First-principles data

crystal; symmetry; theory; result
KCuAm2S4; Cmcm; r2SCAN; "size of the spin moment per copper atom with spin-orbit interaction included 0.13 μB; size of the spin moment per americium atom with spin-orbit interaction included 5.71 μB; net spin moment with SOC 11.70 μB per formula unit"
BeB31ON31; R3m; r2SCAN; bulk modulus K 383 GPa
CaSn4Te5; I4/mmm; r²SCAN+rVV10; bulk modulus K 45 GPa
K4La3CeTe8; R-3m; r²SCAN+rVV10 shifted to the HSE06 gap; "calculated onset energy in excess of the band gap E_g 1.08 eV; direct optical absorption onset E_onset at 10 μm⁻¹ 3.65 eV; direct contribution to the absorption coefficient at 589 nm 0.00 per μm; ideal solar cell efficiency η (thickness L = 0.5 μm, direct absorption) 3.6 %"